DFT results

Sr2Ca2Sb2S (I4/mmm)
functional: r2SCAN meta-GGA
unit-cell volume (14 atoms): 463.7 Å³
volume per atom: 33.12 Å³